DFT-HSE06 gives Hf2N2O (space group No. 1) a theoretical direct gap Eg^dir of 3.21 eV, a theoretical Eg (with SOC) of 3.00 eV and a theoretical minimum vertical band gap in the presence of SOC of 3.21 eV.
DFT-r2SCAN predicts that 3C-SiC (space group F-43m) has a binding energy Eb of the Frohlich hole polaron of 63 meV and a binding energy Eb of the Frohlich electron polaron of 37 meV.
DFT-r2SCAN predicts that S in place of C at the interface of Mo(110) on 4H-SiC(0001) (1.22×10¹⁴ per cm²) (remark: a lone dopant may differ; an idealized interface; this method failed its lab check on Si and Ge) has a substitutional site energy on the C site in the interior of 4H-SiC, relative to the main interface site of 3.93 eV, a substitutional impurity energy on the C site in the sixth atomic layer of 4H-SiC, relative to the main interface site of 2.98 eV, an E(X_C, fourth atomic layer of 4H-SiC) − E(X, main interface site) of 1.86 eV and a layer-resolved impurity site energy, carbon site, atomic layer 2 of SiC (4H polytype), vs. main interface site of 0.00 eV.
DFT-r2SCAN gives Co3Cu3Se8 (space group No. 166) an imaginary part of the dielectric constant due to interband transitions at 3 eV of 9.6 and an imaginary part of the dielectric constant due to interband transitions at 5 eV of 4.3.
r2SCAN+rVV10 with HSE06 band edges gives I-4 ZnAl2Se4(100) on I4/mmm K2HgO2(001) a barrier height for holes going from ZnAl2Se4 to K2HgO2 of -2.47 eV and a barrier height for electrons going from K2HgO2 to ZnAl2Se4 of -2.53 eV.
DFT-r2SCAN gives ordered ZnS0.5Se0.5 (space group No. 160) (pressure: 1.5 GPa) a relative volume change of -1.975 %.
r2SCAN+rVV10 gives NbS2 (niobium disulphide) (space group No. 160) a first-neighbor distance r(Nb–S) of 2.47 Å.
r2SCAN+rVV10 predicts that As2PRu3Ti3 (space group No. 189) has a bulk modulus of 221 GPa.
r2SCAN with the coupling to phonons predicts that BaBe4Mg (space group No. 191) (spin-orbit: if heavy) has an electronic heat capacity coefficient calculated with r2SCAN, after any correction for spin-orbit interaction of 9.04 mJ/(mol K²).
r2SCAN+rVV10 with HSE06 band edges predicts that a H self-interstitial (H_i) in B1 rubidium hydride (chemical potentials set by the host's decomposition products) has a formation energy (charge +1, Fermi level at VBM) of -0.86 eV, a formation energy (charge 0, Fermi level at VBM) of 1.89 eV and a formation energy (charge -1, Fermi level at VBM) of 4.42 eV.
DFT-r2SCAN gives HfNbO4 (space group No. 109) an in-plane electron effective mass m*ab of 1.4 m_0 and an electron mass parallel to the c-axis of 2.9 m_0.
DFT-r2SCAN gives BMgNaO3 (space group No. 59) (non-spin-polarized) a density ρ of 2.74 g/cm3 and an E_coh of 5.46 eV atom⁻¹.